crystal; symmetry; system; method; remark; result
Ca2Pd3AgIn4; #115; -; r²SCAN; -; energy of formation -0.56 eV/atom
MgTe; F-43m; holes; r2SCAN+SOC; -; "Seebeck coefficient at 600 K (doping 1e+18 per cm³) 651 μV/K; Seebeck coefficient at 600 K (doping 1e+19 per cm³) 453 μV/K; Seebeck coefficient at 600 K (doping 1e+20 per cm³) 260 μV/K; Seebeck coefficient at 600 K (doping 1e+21 per cm³) 106 μV/K"
Cu5Au5In2; #12; -; r²SCAN; -; "nearest neighbours (Cu–Cu) 2.53 Å; nearest neighbours (Cu–Au) 2.66 Å; nearest neighbours (Au–In) 2.76 Å"
ZnMnSnO4; P4122; -; r2SCAN+U; -; "mean Bader basin volume (Zn) 8.9 Å³; mean Bader basin volume (Mn) 12.5 Å³; mean Bader basin volume (Sn) 9.9 Å³; mean Bader basin volume (O) 13.3 Å³"
Tl2Te2Se3; #12; -; r2SCAN+rVV10; -; "mean Bader charge (Tl) 0.55 e; mean Bader charge (Te) 0.23 e; mean Bader charge (Se) -0.52 e"
Sr4V3O10; #71; -; r2SCAN+U; -; "mean Bader charge (Sr) 1.61 e; mean Bader charge (V) 2.19 e; mean Bader charge (O) -1.30 e"
Ba2InPuO6; #87; -; r2SCAN+U; -; "quadrupole coupling size (In) 10.5 MHz; highest NQR line (In) 1.75 MHz"
SrSnTa2O7; #119; holes; HSE06+SOC; -; "highest power factor over relaxation time (300 K) 5.6 ×10¹⁰ W/(m K² s); highest power factor over relaxation time (600 K) 11 ×10¹⁰ W/(m K² s); highest power factor over relaxation time (900 K) 16 ×10¹⁰ W/(m K² s)"
KNa2NpO4; #69; -; r2SCAN+U; -; "electrons per atom (filled shells, O 2p) 4.8; band centre from the valence band top (filled shells, O 2p) -2.67 eV"
PbSnZnSe3; I4mm; -; r²SCAN; -; volume 26.3 Å³/atom
La2Pd2Se; R-3m; -; r2SCAN+rVV10; -; resistivity times mean free path along worst axis 225 ×10⁻¹⁶ Ω m²
La5PdTe4; #139; -; r2SCAN+rVV10; -; "permittivity at 633 nm (ε1) 3.2; permittivity at 633 nm (ε2) 4.4"
SrMn2O4; Pbcm; -; r2SCAN+U; -; "mean Bader basin volume (Sr) 14.9 Å³; mean Bader basin volume (Mn) 8.8 Å³; mean Bader basin volume (O) 12.8 Å³"
Sc3CoAl3Si2; #189; -; r²SCAN; -; "nearest neighbours (Co–Al) 2.51 Å; nearest neighbours (Al–Si) 2.57 Å; nearest neighbours (Sc–Co) 2.66 Å"
AgAlSnTe4; #82; -; GGA-PBEsol; -; mean electron mass 0.32 m_e
Mg2Sn3O8; #166; -; r²SCAN; -; bulk modulus 130 GPa
FeAs4; #12; holes; HSE06+SOC; -; "highest power factor over relaxation time (300 K) 5.8 ×10¹⁰ W/(m K² s); highest power factor over relaxation time (600 K) 18 ×10¹⁰ W/(m K² s)"
LaMn3Sc4O12; #204; -; r2SCAN+U; -; net moment 0.00 μB/atom
Li2MgSbS4; #74; -; r²SCAN; -; "electrons per atom (filled shells, Sb 5s) 1.7; band centre from the Fermi level (filled shells, Sb 5s) -9.31 eV; electrons per atom (filled shells, Sb 5p) 2.3; electrons per atom (filled shells, S 3p) 5.0; band centre from the Fermi level (filled shells, S 3p) -2.87 eV"
CrSe3; #11; -; r2SCAN+rVV10; -; "mean Bader charge (Cr) 1.21 e; mean Bader charge (Se) -0.40 e"
FePd3Pt2; #65; -; r²SCAN; -; "permittivity at 633 nm (ε1) -16; permittivity at 633 nm (ε2) 27"
Tl2VIBr5; Imm2; -; r2SCAN+U+rVV10; -; net moment 0.00 μB/atom
Ba2PdGa; #160; -; r2SCAN+rVV10; -; "electrons per atom (filled shells, Ga 4p) 2.7; band centre from the Fermi level (filled shells, Ga 4p) -1.78 eV"
tungsten sulfoselenide; #164; promethium atom occupying a tungsten lattice site (Pm_W); r2SCAN+rVV10 with HSE06 band edges; further charges may be stable; "zero phonon line (electron capture at charge 0) 1.07 eV; relaxation energy (electron capture at charge 0) 0.08 eV; mean phonon energy (electron capture at charge 0) 20 meV; lower bound on the Huang Rhys factor (electron capture at charge 0) 3.9; classical barrier to nonradiative capture (electron capture at charge 0) 3.26 eV; emission peak if radiative (electron capture at charge 0) 1.00 eV"